[r2SCAN with HSE06 band edges] coesite (SiO2) (C2/c), B on Si's site, site 8f at 0.22 0.41 0.46 (remark: further charges may be stable): unpaired electron number in the q = 0 state = 1, unpaired electron number in the q = -1 state = 0.00
[r2SCAN with HSE06 band edges] Ga₂Na₈O₇ (#14), point defect Vac_Ga, reduced coordinates (0.19, 0.72, 0.15), position 4e (remark: further charges may be stable): unpaired electron number in the q = +2 state = 1, unpaired electron number in the q = +1 state = 0.00, unpaired electron number in the q = 0 state = 1, unpaired electron number in the q = -1 state = 0.00, unpaired electron number in the q = -2 state = 1, unpaired electron number in the q = -3 state = 0.00
[r2SCAN with HSE06 band edges] mazorite (Ba₃O₈P₂), point defect N_O, Wyckoff position 18h (0.15, 0.85, 0.57): unpaired electron number in the q = +1 state = 2, unpaired electron number in the q = 0 state = 1, unpaired electron number in the q = -1 state = 0.00
[r2SCAN with HSE06 band edges] ordered GaAs₀.₈₇₅P₀.₁₂₅ (#216), point defect Pᵢ: unpaired electron number in the q = +1 state = 0.00, unpaired electron number in the q = 0 state = 1, unpaired electron number in the q = -1 state = 0.00
[r2SCAN with HSE06 band edges] BBi₃O₉Te (#173), point defect Co_Te (remark: further charges may be stable): unpaired electron number in the q = +3 state = 4, unpaired electron number in the q = +1 state = 2, unpaired electron number in the q = -1 state = 2, unpaired electron number in the q = -2 state = 1, unpaired electron number in the q = -3 state = 0.00, unpaired electron number in the q = -4 state = 3
[r2SCAN with HSE06 band edges] alpha-quartz-type GaAsO4 (P3121), Si on Ga's site: unpaired electron number in the q = +1 state = 0.00, unpaired electron number in the q = 0 state = 1, unpaired electron number in the q = -1 state = 0.00
[r2SCAN with HSE06 band edges] alumotantite (AlO₄Ta), point defect Oᵢ: unpaired electron number in the q = +2 state = 0.00, unpaired electron number in the q = +1 state = 1, unpaired electron number in the q = 0 state = 0.00, unpaired electron number in the q = -2 state = 0.00
[r2SCAN with HSE06 band edges] B-O₅Ta₂, point defect Zr_Ta: unpaired electron number in the q = +1 state = 0.00, unpaired electron number in the q = 0 state = 1, unpaired electron number in the q = -1 state = 0.00
[r2SCAN with HSE06 band edges] ordered ZnSe₀.₈₇₅S₀.₁₂₅ (#216), point defect Sᵢ: unpaired electron number in the q = +1 state = 1, unpaired electron number in the q = 0 state = 0.00
[r2SCAN with HSE06 band edges] AgAuBa₄O₆ (#63), point defect F_O, 8g site at (0.16, 0.4, 0.25) (remark: further charges may be stable): unpaired electron number in the q = +1 state = 0.00, unpaired electron number in the q = 0 state = 1
[r2SCAN with HSE06 band edges] NaO₄PZn (#14), point defect Vac_Zn: unpaired electron number in the q = -1 state = 1, unpaired electron number in the q = -2 state = 0.00
[r2SCAN with HSE06 band edges] hexagonal La₂O₃, point defect Ta_La (remark: further charges may be stable): unpaired electron number in the q = +2 state = 0.00, unpaired electron number in the q = +1 state = 1, unpaired electron number in the q = 0 state = 0.00, unpaired electron number in the q = -3 state = 1, unpaired electron number in the q = -4 state = 0.00
[r2SCAN with HSE06 band edges] NASICON-type O₂₄P₆SrZr₄, point defect Srᵢ (remark: further charges may be stable): unpaired electron number in the q = +2 state = 0.00, unpaired electron number in the q = +1 state = 1
[r2SCAN+rVV10 with HSE06 band edges] GePdS₂Se (#12), point defect Pd_Ge: unpaired electron number in the q = +1 state = 1, unpaired electron number in the q = 0 state = 0.00, unpaired electron number in the q = -1 state = 1, unpaired electron number in the q = -2 state = 0.00
[r2SCAN+rVV10 with HSE06 band edges] Al₂BiSe₄ (#126), point defect Cl_Se: unpaired electron number in the q = +1 state = 0.00, unpaired electron number in the q = 0 state = 1, unpaired electron number in the q = -1 state = 0.00
[r2SCAN with HSE06 band edges] Y3CuSiS7 (P63), Cr on Cu's site (remark: further charges may be stable): unpaired electron number in the q = +2 state = 3, unpaired electron number in the q = +1 state = 4, unpaired electron number in the q = 0 state = 5
[r2SCAN with HSE06 band edges] As₂CdF₁₃H (#14), point defect Vac_F, reduced coordinates (0.35, 0.72, 0.16), position 4e (remark: From another starting structure this defect rearranged the whole cell, so a lower form exists, its energies are upper limits, and its levels may be wrong): unpaired electron number in the q = +1 state = 0.00, unpaired electron number in the q = 0 state = 1, unpaired electron number in the q = -1 state = 0.00
[r2SCAN with HSE06 band edges] O₄ScV (#63), point defect Mo_V (remark: further charges may be stable): unpaired electron number in the q = +1 state = 0.00, unpaired electron number in the q = 0 state = 1
[r2SCAN with HSE06 band edges] NaS₂ (#122), point defect P_S, reduced coordinates (0.12, 0.65, 0.65), position 16e: unpaired electron number in the q = +1 state = 0.00, unpaired electron number in the q = 0 state = 1, unpaired electron number in the q = -1 state = 0.00
[r2SCAN with HSE06 band edges] Mo₂N₇Sr₅ (#2), point defect Si_N, 2i site at (0.03, 0.55, 0.82): unpaired electron number in the q = +1 state = 0.00, unpaired electron number in the q = 0 state = 1, unpaired electron number in the q = -1 state = 0.00
[r2SCAN with HSE06 band edges] CdSO₄·H₂O (#14), point defect Li_Cd (remark: further charges may be stable): unpaired electron number in the q = 0 state = 1, unpaired electron number in the q = -1 state = 0.00
[r2SCAN with HSE06 band edges] Ba₂LaO₆Sb (#148), point defect Vac_La: unpaired electron number in the q = +3 state = 0.00, unpaired electron number in the q = +2 state = 1, unpaired electron number in the q = 0 state = 1, unpaired electron number in the q = -1 state = 0.00, unpaired electron number in the q = -3 state = 0.00
[r2SCAN+rVV10 with HSE06 band edges] Cs₂Te₂ (#55), point defect Br_Te: unpaired electron number in the q = +1 state = 0.00, unpaired electron number in the q = 0 state = 1, unpaired electron number in the q = -1 state = 0.00
[r2SCAN with HSE06 band edges] ordered Cd₀.₂Zn₀.₈S (#156), point defect In_Cd, 1a (0, 0, 0) (remark: further charges may be stable): unpaired electron number in the q = +1 state = 0.00, unpaired electron number in the q = 0 state = 1
[r2SCAN with HSE06 band edges] M-O₄TaY, point defect Vac_O, on the 8f position with (x, y, z) = (0.24, 0.47, 0.21): unpaired electron number in the q = +2 state = 0.00, unpaired electron number in the q = +1 state = 1, unpaired electron number in the q = 0 state = 0.00, unpaired electron number in the q = -1 state = 1, unpaired electron number in the q = -2 state = 0.00
[r2SCAN with HSE06 band edges] BBa₂FN₂ (#62), point defect O_N, 4c position, (x, y, z) = (0.31, 0.25, 0.74): unpaired electron number in the q = +1 state = 0.00, unpaired electron number in the q = 0 state = 1, unpaired electron number in the q = -1 state = 0.00
[r2SCAN with HSE06 band edges] norsethite BaC₂MgO₆ (#167), point defect Vac_Ba (remark: further charges may be stable): unpaired electron number in the q = -1 state = 1, unpaired electron number in the q = -2 state = 0.00
[r2SCAN with HSE06 band edges] RhSbS3 (Pnma), Rh vacancy (remark: further charges may be stable): unpaired electron number in the q = +1 state = 0.00, unpaired electron number in the q = 0 state = 1, unpaired electron number in the q = -1 state = 0.00, unpaired electron number in the q = -3 state = 0.00
[r2SCAN+rVV10 with HSE06 band edges] AgAs₃Rb₂Se₆ (#14), point defect Vac_Rb, reduced coordinates (0.08, 0.11, 0.23), position 4e: unpaired electron number in the q = 0 state = 1, unpaired electron number in the q = -1 state = 0.00
[r2SCAN with HSE06 band edges] CuBeGaSe3 (Cm), Se vacancy, site 2a at 0.49 0 0.73: unpaired electron number in the q = 0 state = 0.00, unpaired electron number in the q = -1 state = 1, unpaired electron number in the q = -2 state = 0.00
[r2SCAN+rVV10 with HSE06 band edges] ordered Mg₀.₇₅Hg₀.₂₅Te (#215), point defect Vac_Mg (remark: further charges may be stable): unpaired electron number in the q = +2 state = 0.00, unpaired electron number in the q = 0 state = 0.00, unpaired electron number in the q = -1 state = 1, unpaired electron number in the q = -2 state = 0.00
[r2SCAN with HSE06 band edges] BLi₃S₃ (#62), point defect Vac_Li, 8d site (0.17, 0.51, 0.6) (remark: further charges may be stable): unpaired electron number in the q = 0 state = 1, unpaired electron number in the q = -1 state = 0.00